perturbation theory (r²SCAN) gives As2TeSe2 (space group C2/m, no. 12) an AMSET input high-frequency relative permittivity of 17.5.

perturbation theory (r²SCAN) gives Sr2SiS4 (space group P2_1, no. 4) (temperature: 600, bands: hse06, carriers: holes, doping: 19) an AMSET input high-frequency relative permittivity of 4.4.

perturbation theory (r²SCAN) predicts that MgCdTeSe (space group R3m, no. 160) has an AMSET input high-frequency relative permittivity of 5.7.

perturbation theory (r²SCAN) predicts that In7AlAs8 (space group F-43m) has an AMSET input high-frequency relative permittivity of 12.0.